Simulation summary

| Compound | Space group | Case | Method | Remark | Result |
|---|---|---|---|---|---|
| orthorhombic TaNiGe(001) | Pnma | 14.2 Å film | r2SCAN meta-GGA | - | surface energy σ 2.60 J m-2 |
| rhombohedral CdBi₄ | R3̄m | - | r²SCAN+rVV10 | - | formation enthalpy 0.07 eV/atom |
| hexagonal CaGa₂P₂ | P6₃/mmc | carbon replacing phosphorus (CP), in the growth that favours it most | r²SCAN with HSE06 band edges | - | ΔEf(q = 0) with the Fermi energy at the VBM 1.31 eV; ΔEf(q = -1) with the Fermi energy at the VBM 1.32 eV |
| tetragonal NiRhCu₄ | P4/mmm | - | r2SCAN meta-GGA | - | volume per atom 11.7 A^3/atom |
| trigonal Cr₃WMo₂C₆ | P3m1 | - | HSE06 hybrid DFT | - | N(E) within ~0.4 eV of EF 0.196 states/eV per atom |
| orthorhombic CaPt₅P₂ | Immm | - | r2SCAN meta-GGA | - | ⟨V_Bader⟩(Ca) 12.8 Å^3; ⟨V_Bader⟩(Pt) 18.7 Å^3; ⟨V_Bader⟩(P) 13.1 Å^3 |
| Sr3CaSe4 | Cmmm | holes | r²SCAN + SOC | - | thermoelectric power at 600 K and a carrier density of 1e+18 cm⁻³ 595 μV/K; thermoelectric power at 600 K and a carrier density of 1e+19 cm⁻³ 398 μV/K; thermoelectric power at 600 K and a carrier density of 1e+20 cm⁻³ 210 μV/K; thermoelectric power at 600 K and a carrier density of 1e+21 cm⁻³ 79 μV/K |
| hexagonal Bi₂Si₃O₉ | P6₃/m | selenium replacing oxygen (SeO) (next to 2 Si), 1 in 18 | PBEsol+D3 | - | theoretical maximum gap around the Fermi energy 2.900 eV; theoretical HOMO-LUMO energy gap ΔEHL 2.900 eV |
| tetragonal ordered YGa₀.₂Al₀.₈(101) | P4/mmm | 10.5 Å film | TASK | - | N(E) within ~0.2 eV of EF 0.380 states/eV per atom |
| M'-YTaO₄ | P2/c | +2% biaxial strain in the (100) plane | CHGNet 0.3.0 (machine-learned potential) | - | strain energy 5.903 meV/atom; avg. in-plane stress (+ = tension) 3.741 GPa |
| tetragonal ZnBeSe₂ | I4̄2d | interstitial beryllium (Beᵢ) | r²SCAN with HSE06 band edges | further charges may be stable | zero-phonon line (ZPL) for hole capture at q = 0 2.30 eV; Franck–Condon shift for hole capture at charge 0 0.85 eV; mean phonon energy ħω for hole capture at q = 0 28 meV; lower-bound Huang-Rhys factor for capture of a hole by the defect with charge 0 30.2; ΔEb (classical, nonradiative hole capture, q = 0) 0.62 eV; Eem (radiative h⁺ capture, initial charge 0) 1.45 eV |
| tetragonal SrIn₂S₄ | I422 | - | DD-r²SCANH | - | theoretical band gap Eg 3.88 eV |